Ta2Mo (P4/mmm); LDA (VWN); mean density of states in a window of roughly ±0.4 eV centred on EF 0.950 states/eV per atom
C2N3Nb2Ta3 (P3m1), Zr(Ta) center (site 1 of 3), 1 out of 12; LDA; mean density of states in a window of roughly ±0.4 eV centred on EF 0.464 states/eV per atom
cabriite (CuPd2Sn); TPSS; mean density of states in a window of roughly ±0.4 eV centred on EF 0.458 states/eV per atom
BaMg2PtAu (Fmm2); PBEsol; mean density of states in a window of roughly ±0.4 eV centred on EF 0.420 states/eV per atom
MoTaW2 (F-43m); HSE12s; mean density of states in a window of roughly ±0.4 eV centred on EF 0.383 states/eV per atom
Ag2AuO6Pd3 (P2/m); PBEsol; mean density of states in a window of roughly ±0.4 eV centred on EF 0.355 states/eV per atom; shear modulus (VRH average) 23.88 GPa; polycrystalline Young's modulus (Hill) 67.87 GPa; largest normal-mode wavenumber at the simulation cell's Brillouin-zone center 602.2 cm-1; mixing energy relative to PdAgO2 and PdAuO2 in the Pmmm structure -18.84 meV/atom; νH 0.421
IrNi2PtSc2 (C2/c), [001], [010] shear strain component = +1.12%; HSE06; mean density of states in a window of roughly ±0.4 eV centred on EF 0.597 states/eV per atom; strain energy 0.445 meV/atom; shear stress 0.835 GPa
B1 lanthanum antimonide; SCAN; mean density of states in a window of roughly ±0.4 eV centred on EF 0.142 states/eV per atom